Calculations on ordered Hf0.5Zr0.5O2 in P2_1, monoclinic with r2SCAN meta-GGA yield a unit-cell volume (12 atoms) of 135.1 Å³ and a volume per atom of 11.26 Å³. With MACE-MPA-0 (machine-learned potential), we obtain for Ga1 Ni2 Sc1 in Cmcm, orthorhombic a unit cell volume (16 atoms) of 234.2 Å³ and a volume per atom of 14.64 Å³. With r2SCAN meta-GGA, we obtain for Ag2 Cd1 O4 in I4_1/a, tetragonal a unit cell volume (28 atoms) of 346.1 Å³ and a volume per atom of 12.36 Å³. Calculations on Cd4 S3 Sn2 Te3 in P3m1, trigonal with GGA-PBEsol yield a unit cell volume of 293.4 Å³, a number of atoms in the cell of 12 and a volume per atom of 24.45 Å³. Calculations on Sr2MgGe2O7 melilite with HSE06 hybrid DFT yield a cell volume V (Z = 2) of 357.4 Å³ and a volume per atom of 14.89 Å³. With r2SCAN meta-GGA, we obtain for In4 Pd5 Th2 in R3m, rhombohedral a volume of the unit cell (hexagonal axes, Z = 3) of 716.1 Å³ and a volume per atom of 21.70 Å³. With r2SCAN meta-GGA, we obtain for Al4PN3 in Cm a unit cell volume (Z = 2) of 201.0 Å³ and a volume per atom of 12.56 Å³. With GGA-PBEsol, we obtain for Ir2 Mg1 Mn1 in R-3m, rhombohedral a unit cell volume (hexagonal axes) of 165.0 Å³ and a number of formula units Z of 3. With SevenNet-0 (machine-learned potential), we obtain for spinel magnesium gallium oxide in Fd-3m, cubic a unit cell volume (Z = 8) of 605.4 Å³ and a volume per atom of 10.81 Å³. With r2SCAN+D3(BJ)-ATM, we obtain for Hg6 S2 Se3 Te1 in P1, triclinic a cell volume of 346.3 Å³ and a number of atoms in the cell of 12. With MACE-MPA-0 (machine-learned potential), we obtain for SiGe in Pmma a conventional cell volume (4 atoms) of 86.76 Å³ and a volume per atom of 21.69 Å³. With GGA-PBEsol, we obtain for zinc tin antimonide (ZnSnSb2) in Fdd2, orthorhombic a cell volume (Z = 8) of 995.0 Å³. Calculations on Hf4AgIn3 in I4/mmm with GGA-PBEsol yield a volume of the conventional unit cell of 323.3 Å³ and a number of atoms in the cell of 16. Calculations on Ag1 Nb1 O4 Sr1 in C2/c, monoclinic with r2SCAN meta-GGA yield a unit cell volume (28 atoms) of 449.7 Å³. Calculations on Ge1 Ir1 Pt1 Si1 in Pm, monoclinic with PET-OMat-S (machine-learned potential) yield a conventional cell volume of 125.0 Å³, a number of formula units Z of 2 and a volume per atom of 15.62 Å³. With r2SCAN+rVV10, we obtain for ordered HgTe0.5S0.5 in Pna2_1, orthorhombic a cell volume V of 477.6 Å³, a number of atoms in the cell of 16 and a volume per atom of 29.85 Å³. With r2SCAN meta-GGA, we obtain for Bi1 Cu1 Se4 Sn2 in R3m, rhombohedral a conventional cell volume (hexagonal axes, 24 atoms) of 623.3 Å³ and a volume per atom of 25.97 Å³. With r2SCAN meta-GGA, we obtain for Ca1 H6 Mn1 Na1 in F-43m, cubic a unit cell volume of 362.2 Å³ and a number of atoms in the cell of 36. Calculations on wurtzite-derived Zn3MoN4 with r2SCAN meta-GGA yield a unit cell volume of 193.5 Å³ and a number of formula units Z of 2. With r2SCAN+rVV10, we obtain for CsK2AgO2 in I4/mmm a unit cell volume (Z = 2) of 277.8 Å³. Calculations on Pt1 Sr3 in P6_322, hexagonal with MACE-MPA-0 (machine-learned potential) yield a cell volume V of 342.3 Å³, a number of atoms in the cell of 8 and a volume per atom of 42.79 Å³. Calculations on trisodium vanadate (Na3VO4) in Pmn2_1, orthorhombic with r2SCAN meta-GGA yield a unit cell volume (16 atoms) of 235.2 Å³. With PET-OMAD-S (machine-learned potential), we obtain for scheelite-type calcium molybdenum oxide a cell volume V (24 atoms) of 306.2 Å³. With PET-OMAD-S (machine-learned potential), we obtain for ordered Sc0.6Ga0.4N in I4/mmm, tetragonal a cell volume (20 atoms) of 210.5 Å³. Calculations on Bi1 O6 Sb1 Sr1 in P312, trigonal with r2SCAN meta-GGA yield a unit cell volume (9 atoms) of 137.5 Å³. With GGA-PBEsol, we obtain for As1 C1 W3 in Cmcm, orthorhombic a cell volume V of 270.2 Å³ and a number of atoms in the cell of 20. Calculations on Ga1 In1 N10 Sc8 in P-1, triclinic with MACE-MPA-0 (machine-learned potential) yield a cell volume of 228.7 Å³ and a number of atoms in the cell of 20. Calculations on zincblende gallium(III) arsenide in F-43m, cubic with r2SCAN meta-GGA yield a unit cell volume (Z = 4) of 183.2 Å³. With r2SCAN meta-GGA, we obtain for As1 Pt2 Y1 in Pnma, orthorhombic a unit cell volume of 299.2 Å³, a number of atoms in the cell of 16 and a volume per atom of 18.70 Å³. With GGA-PBEsol, we obtain for low quartz (silicon dioxide) a volume of the unit cell of 116.1 Å³ and a number of atoms in the cell of 9. Calculations on Hf3VN4 in Pmm2 with r2SCAN meta-GGA yield a unit cell volume (Z = 1) of 87.37 Å³. Calculations on Hf1 Li1 Pt1 Tl1 in F-43m, cubic with r2SCAN meta-GGA yield a cell volume (16 atoms) of 275.8 Å³.